| compound | space group | theory | result | lab value |
|---|---|---|---|---|
| Ba3InAlSi2 | Imm2 | r2SCAN | shear elastic modulus 22.5 GPa; Young's modulus (Y) 56.1 GPa; Poisson coefficient 0.24; crystallographic density Dx 4.41 g cm⁻³; bulk modulus B 36.4 GPa; universal anisotropy 0.57 | - |
| ErPt | Pnma | r2SCAN | shear elastic modulus 37.2 GPa; Young's modulus (Y) 101 GPa; Poisson coefficient 0.36; crystallographic density Dx 14.2 g cm⁻³; bulk modulus B 115 GPa; universal anisotropy 0.59 | - |
| TlSb2O6 | P-31m | r²SCAN+rVV10 | shear elastic modulus 43 GPa; Young's modulus (Y) 114 GPa | - |
| WMnFeGa | F-43m | r2SCAN | shear elastic modulus 94.0 GPa; Young's modulus (Y) 238 GPa; Poisson coefficient 0.27; crystallographic density Dx 11.4 g cm⁻³; bulk modulus B 170 GPa; universal anisotropy 1.1 | - |
| CaThP2 | R-3m | r²SCAN+rVV10 | shear elastic modulus 49.0 GPa; Young's modulus (Y) 121 GPa; Poisson coefficient 0.23; crystallographic density Dx 5.45 g cm⁻³; bulk modulus B 74.9 GPa; universal anisotropy 0.35 | - |
| Mg8Ru | I4/mmm | r2SCAN | shear elastic modulus 33 GPa; Young's modulus (Y) 81 GPa | - |
| Ruddlesden–Popper Ba3Zr2O7 | - | r2SCAN | shear elastic modulus 70 GPa; Young's modulus (Y) 179 GPa | - |
| Tb2PdAg | P4/mmm | r2SCAN | shear elastic modulus 24 GPa; Young's modulus (Y) 66 GPa | - |
| CsCe(CO3)2 | C2/c | r²SCAN+rVV10 | shear elastic modulus 22 GPa; Young's modulus (Y) 58 GPa | - |
| P2O5 | Fdd2 | r2SCAN | shear elastic modulus 25 GPa; Young's modulus (Y) 64 GPa | P2O5 (amorphous): shear modulus 12.1 GPa, Young's modulus 31.4 GPa |
| calcium zirconate | R3c | r2SCAN | shear elastic modulus 78.0 GPa; Young's modulus (Y) 200 GPa; Poisson coefficient 0.29; crystallographic density Dx 4.49 g cm⁻³; bulk modulus B 152 GPa; universal anisotropy 0.12 | CaZrO3 (GdFeO3-type perovskite, Pnma): bulk modulus 154 GPa (isothermal, from high-pressure compression); CaZrO3 (Pnma): Young's modulus 180 GPa (ceramic); CaZrO3 (perovskite type, Pnma): density 4.621 g/cm³ (X-ray cell volume) |
| goethite (iron oxyhydroxide) | Pnma | r²SCAN+U | shear elastic modulus 70.8 GPa; Young's modulus (Y) 178 GPa; Poisson coefficient 0.26; crystallographic density Dx 4.23 g cm⁻³; bulk modulus B 119 GPa; universal anisotropy 0.23 | density 4.269 g/cm³ (α, goethite, at STP), bulk modulus 126 GPa (goethite, 298 K, second-order Birch-Murnaghan fit, K' fixed at 4, diamond anvil cell XRD) |
| ScCu2P2 | P-3m1 | r2SCAN | shear elastic modulus 50.1 GPa; Young's modulus (Y) 132 GPa; Poisson coefficient 0.32; crystallographic density Dx 5.05 g cm⁻³; bulk modulus B 119 GPa; universal anisotropy 0.35 | - |
| C16H20Gd2O20S2 | P-1 | r²SCAN+rVV10 | shear elastic modulus 12.9 GPa; Young's modulus (Y) 33.8 GPa; Poisson coefficient 0.31; crystallographic density Dx 2.56 g cm⁻³; bulk modulus B 27.9 GPa; universal anisotropy 1.6 | - |
| AgHg2InSe4 | Cm | r²SCAN+rVV10 | shear elastic modulus 12 GPa; Young's modulus (Y) 33 GPa | - |
| Hf2Fe9Al8 | R-3m | r2SCAN | shear elastic modulus 96.0 GPa; Young's modulus (Y) 230 GPa; Poisson coefficient 0.19; crystallographic density Dx 6.77 g cm⁻³; bulk modulus B 125 GPa; universal anisotropy 0.51 | - |
| potassium scandium diphosphate | P2_1/c | r2SCAN | shear elastic modulus 32 GPa; Young's modulus (Y) 78 GPa | - |
| Y4Ru3Pd | P4/mmm | r2SCAN | shear elastic modulus 46.9 GPa; Young's modulus (Y) 124 GPa; Poisson coefficient 0.32; crystallographic density Dx 7.96 g cm⁻³; bulk modulus B 113 GPa; universal anisotropy 0.35 | - |
| LuV2O6 | P-1 | r²SCAN+U | shear elastic modulus 68 GPa; Young's modulus (Y) 168 GPa | - |
| CaZnGa2Al | I-4m2 | r2SCAN | shear elastic modulus 53.3 GPa; Young's modulus (Y) 127 GPa; Poisson coefficient 0.19; crystallographic density Dx 4.73 g cm⁻³; bulk modulus B 67.8 GPa; universal anisotropy 0.17 | - |
| LaAuAl6 | P4/mmm | r2SCAN | shear elastic modulus 44.9 GPa; Young's modulus (Y) 115 GPa; Poisson coefficient 0.28; crystallographic density Dx 5.14 g cm⁻³; bulk modulus B 84.8 GPa; universal anisotropy 0.29 | - |
| Al5P3S3 | Pmm2 | r2SCAN | shear elastic modulus 33.9 GPa; Young's modulus (Y) 85.4 GPa; Poisson coefficient 0.26; crystallographic density Dx 2.29 g cm⁻³; bulk modulus B 59.6 GPa; universal anisotropy 1.1 | - |
| Sc3Ni2In | P4/mmm | r2SCAN | shear elastic modulus 42.0 GPa; Young's modulus (Y) 110 GPa; Poisson coefficient 0.31; crystallographic density Dx 5.69 g cm⁻³; bulk modulus B 95.8 GPa; universal anisotropy 0.55 | - |
| MnTi3Te6 | R-3 | r2SCAN | shear elastic modulus 27.9 GPa; Young's modulus (Y) 67.9 GPa; Poisson coefficient 0.21; crystallographic density Dx 6.09 g cm⁻³; bulk modulus B 38.8 GPa; universal anisotropy 0.31 | - |
| MgGa6 | P4/mmm | r2SCAN | shear elastic modulus 15.0 GPa; Young's modulus (Y) 41.3 GPa; Poisson coefficient 0.38; crystallographic density Dx 5.68 g cm⁻³; bulk modulus B 58.2 GPa; universal anisotropy 1.6 | - |
| Dy4B6O15 | C2/c | r2SCAN | shear elastic modulus 89.7 GPa; Young's modulus (Y) 229 GPa; Poisson coefficient 0.28; crystallographic density Dx 6.69 g cm⁻³; bulk modulus B 171 GPa; universal anisotropy 0.38 | - |
| Sc2Pt9Sb | P4/mmm | r2SCAN | shear elastic modulus 75.7 GPa; Young's modulus (Y) 203 GPa; Poisson coefficient 0.34; crystallographic density Dx 17 g cm⁻³; bulk modulus B 215 GPa; universal anisotropy 0.21 | - |
| ZrGeTe3 | Pnma | r²SCAN+rVV10 | shear elastic modulus 14.1 GPa; Young's modulus (Y) 34.9 GPa; Poisson coefficient 0.24; crystallographic density Dx 5.71 g cm⁻³; bulk modulus B 20.5 GPa; universal anisotropy 1.4 | - |
| iridium diboride | Pmmn | r2SCAN | shear elastic modulus 105 GPa; Young's modulus (Y) 282 GPa; Poisson coefficient 0.34; crystallographic density Dx 12.4 g cm⁻³; bulk modulus B 286 GPa; universal anisotropy 1.5 | - |
| NbIr7 | Fm-3m | r2SCAN | shear elastic modulus 225 GPa; Young's modulus (Y) 557 GPa; Poisson coefficient 0.24; crystallographic density Dx 20.6 g cm⁻³; bulk modulus B 354 GPa; universal anisotropy 0.26 | - |
| HfTaMo2C4 | R-3m | r2SCAN | shear elastic modulus 215 GPa; Young's modulus (Y) 528 GPa | - |
| Ge4MoO11 | P-1 | r2SCAN | shear elastic modulus 121 GPa; Young's modulus (Y) 300 GPa | - |